DFT results

Q: What does Boltzmann equation in the hybrid HSE06 give for chromium difluoride (P21/c) (temperature: 300)?
A: The HSE06 average phonon linewidth-to-frequency ratio at 300 K is 2.9 % and the wave-like tunneling fraction of κ_L at 300 K from the Boltzmann transport equation with HSE06 is 5.44 %.

Task: estimate the Boltzmann equation in the hybrid HSE06 result for ordered Sc3.5In1.5N (I4/mmm) (temperature: 300).
Answer: HSE06 average phonon linewidth-to-frequency ratio at 300 K 0.7 % and wave-like tunneling fraction of κ_L at 300 K from the Boltzmann transport equation with HSE06 1.59 %